* Sr2NiPtZn6 (Fm-3m, No. 225): DFT-r2SCAN average volume of strontium atoms by Bader partitioning 20.6 Å³, average volume of nickel atoms by Bader partitioning 16.0 Å³, average volume of platinum atoms by Bader partitioning 27.1 Å³, average volume of zinc atoms by Bader partitioning 21.0 Å³
* SrAgZnSi2 (I-4m2, No. 119): DFT-r2SCAN average volume of strontium atoms by Bader partitioning 18.0 Å³, average volume of silver atoms by Bader partitioning 20.9 Å³, average volume of zinc atoms by Bader partitioning 16.1 Å³, average volume of silicon atoms by Bader partitioning 21.4 Å³
* Mg3Pt2Ag (P4/mmm, No. 123): DFT-r2SCAN average volume of magnesium atoms by Bader partitioning 5.5 Å³, average volume of platinum atoms by Bader partitioning 27.4 Å³, average volume of silver atoms by Bader partitioning 26.9 Å³
* NaTl2AsCl6 (R-3): r2SCAN+rVV10 average volume of sodium atoms by Bader partitioning 8.6 Å³, average volume of thallium atoms by Bader partitioning 31.8 Å³, average volume of arsenic atoms by Bader partitioning 13.5 Å³, average volume of chlorine atoms by Bader partitioning 29.9 Å³
* Rb2CoSe2 (Ibam): r2SCAN+rVV10 average volume of rubidium atoms by Bader partitioning 29.7 Å³, average volume of cobalt atoms by Bader partitioning 13.7 Å³, average volume of selenium atoms by Bader partitioning 40.8 Å³
* GaTi4Se8 (F-43m, No. 216): DFT-r2SCAN average volume of gallium atoms by Bader partitioning 15.1 Å³, average volume of titanium atoms by Bader partitioning 10.2 Å³, average volume of selenium atoms by Bader partitioning 29.1 Å³
* Ca2BiScO6 (P21/c, No. 14): DFT-r2SCAN average volume of calcium atoms by Bader partitioning 11.8 Å³, average volume of bismuth atoms by Bader partitioning 12.2 Å³, average volume of scandium atoms by Bader partitioning 8.3 Å³, average volume of oxygen atoms by Bader partitioning 14.1 Å³
* TiPd3Au (P-1): DFT-r2SCAN average volume of titanium atoms by Bader partitioning 9.7 Å³, average volume of palladium atoms by Bader partitioning 16.2 Å³, average volume of gold atoms by Bader partitioning 18.7 Å³
* MgTi4 (Immm, No. 71): DFT-r2SCAN average volume of magnesium atoms by Bader partitioning 7.5 Å³, average volume of titanium atoms by Bader partitioning 21.2 Å³
* KReOBr4 (C2/m): r2SCAN+rVV10 average volume of potassium atoms by Bader partitioning 19.9 Å³, average volume of rhenium atoms by Bader partitioning 12.9 Å³, average volume of oxygen atoms by Bader partitioning 12.8 Å³, average volume of bromine atoms by Bader partitioning 33.5 Å³
* NaCl-type sodium hydride: DFT-r2SCAN average volume of sodium atoms by Bader partitioning 9.8 Å³, average volume of hydrogen atoms by Bader partitioning 17.8 Å³
* Sr2LaPd4Ge4 (Immm): DFT-r2SCAN average volume of strontium atoms by Bader partitioning 18.4 Å³, average volume of lanthanum atoms by Bader partitioning 22.9 Å³, average volume of palladium atoms by Bader partitioning 23.1 Å³, average volume of germanium atoms by Bader partitioning 21.6 Å³
* Ag2NiTi2Se6 (P-31m, No. 162): DFT-r2SCAN average volume of silver atoms by Bader partitioning 19.0 Å³, average volume of nickel atoms by Bader partitioning 11.2 Å³, average volume of titanium atoms by Bader partitioning 9.8 Å³, average volume of selenium atoms by Bader partitioning 26.9 Å³
* Sr2Pt3 (Cmce, No. 64): DFT-r2SCAN average volume of strontium atoms by Bader partitioning 18.5 Å³, average volume of platinum atoms by Bader partitioning 26.3 Å³
* Sr2MgCl6 (P21/c, No. 14): r2SCAN+rVV10 average volume of strontium atoms by Bader partitioning 18.3 Å³, average volume of magnesium atoms by Bader partitioning 5.3 Å³, average volume of chlorine atoms by Bader partitioning 30.3 Å³
* Nb2NiTe5 (Cmcm, No. 63): r2SCAN+rVV10 average volume of nickel atoms by Bader partitioning 13.7 Å³, average volume of niobium atoms by Bader partitioning 15.0 Å³, average volume of tellurium atoms by Bader partitioning 34.2 Å³
* C11H16Cl2N2OPd (C2): r2SCAN+rVV10 average volume of nitrogen atoms by Bader partitioning 11.1 Å³, average volume of hydrogen atoms by Bader partitioning 6.2 Å³, average volume of palladium atoms by Bader partitioning 19.7 Å³, average volume of carbon atoms by Bader partitioning 9.0 Å³, average volume of oxygen atoms by Bader partitioning 13.5 Å³, average volume of chlorine atoms by Bader partitioning 31.9 Å³
* MgBi2 (C2/m, No. 12): r2SCAN+rVV10 average volume of magnesium atoms by Bader partitioning 8.0 Å³, average volume of bismuth atoms by Bader partitioning 38.9 Å³
* La6As2P3S (C2/m, No. 12): r2SCAN+rVV10 average volume of lanthanum atoms by Bader partitioning 22.6 Å³, average volume of arsenic atoms by Bader partitioning 34.8 Å³, average volume of phosphorus atoms by Bader partitioning 32.8 Å³, average volume of sulfur atoms by Bader partitioning 30.6 Å³
* Th2IrBr2 (R-3m, No. 166): r2SCAN+rVV10 average volume of thorium atoms by Bader partitioning 23.1 Å³, average volume of iridium atoms by Bader partitioning 30.4 Å³, average volume of bromine atoms by Bader partitioning 37.4 Å³
* Ba2Gd2O5 (P4mm): DFT-r2SCAN average volume of barium atoms by Bader partitioning 25.9 Å³, average volume of gadolinium atoms by Bader partitioning 16.4 Å³, average volume of oxygen atoms by Bader partitioning 17.2 Å³
* Ta4Nb3W (Pmna, No. 53): DFT-r2SCAN average volume of tantalum atoms by Bader partitioning 17.8 Å³, average volume of niobium atoms by Bader partitioning 16.5 Å³, average volume of tungsten atoms by Bader partitioning 20.8 Å³
* RbTlGa2Cl8 (R-3, No. 148): r2SCAN+rVV10 average volume of rubidium atoms by Bader partitioning 30.4 Å³, average volume of thallium atoms by Bader partitioning 32.3 Å³, average volume of gallium atoms by Bader partitioning 10.8 Å³, average volume of chlorine atoms by Bader partitioning 33.0 Å³
* KBaIrH6 (F-43m, No. 216): DFT-r2SCAN average volume of potassium atoms by Bader partitioning 20.0 Å³, average volume of barium atoms by Bader partitioning 27.5 Å³, average volume of iridium atoms by Bader partitioning 19.6 Å³, average volume of hydrogen atoms by Bader partitioning 10.2 Å³
* BaMgGe (P4/nmm, No. 129): DFT-r2SCAN average volume of barium atoms by Bader partitioning 31.3 Å³, average volume of magnesium atoms by Bader partitioning 7.8 Å³, average volume of germanium atoms by Bader partitioning 47.2 Å³
* Ga3ZrI7 (Cm, No. 8): r2SCAN+rVV10 average volume of gallium atoms by Bader partitioning 27.2 Å³, average volume of zirconium atoms by Bader partitioning 14.5 Å³, average volume of iodine atoms by Bader partitioning 45.9 Å³
* AgAsTeO6 (P-31c): DFT-r2SCAN average volume of silver atoms by Bader partitioning 19.0 Å³, average volume of arsenic atoms by Bader partitioning 6.1 Å³, average volume of tellurium atoms by Bader partitioning 8.9 Å³, average volume of oxygen atoms by Bader partitioning 13.7 Å³
* Ti13S24 (P-1): DFT-r2SCAN average volume of titanium atoms by Bader partitioning 8.9 Å³, average volume of sulfur atoms by Bader partitioning 24.9 Å³
* NaCuScCl5 (C2/c, No. 15): DFT-r2SCAN average volume of sodium atoms by Bader partitioning 11.0 Å³, average volume of copper atoms by Bader partitioning 14.4 Å³, average volume of scandium atoms by Bader partitioning 9.8 Å³, average volume of chlorine atoms by Bader partitioning 31.4 Å³
* YMgAgCd (F-43m, No. 216): DFT-r2SCAN average volume of yttrium atoms by Bader partitioning 16.7 Å³, average volume of magnesium atoms by Bader partitioning 7.4 Å³, average volume of silver atoms by Bader partitioning 31.4 Å³, average volume of cadmium atoms by Bader partitioning 32.3 Å³
* RbKSiOSeS (P-1): r2SCAN+rVV10 average volume of rubidium atoms by Bader partitioning 28.9 Å³, average volume of potassium atoms by Bader partitioning 22.0 Å³, average volume of silicon atoms by Bader partitioning 5.0 Å³, average volume of oxygen atoms by Bader partitioning 17.1 Å³, average volume of selenium atoms by Bader partitioning 45.3 Å³, average volume of sulfur atoms by Bader partitioning 38.7 Å³
* YHgTc2O8 (P-3m1, No. 164): r2SCAN+rVV10 average volume of yttrium atoms by Bader partitioning 12.7 Å³, average volume of mercury atoms by Bader partitioning 35.4 Å³, average volume of technetium atoms by Bader partitioning 12.0 Å³, average volume of oxygen atoms by Bader partitioning 18.7 Å³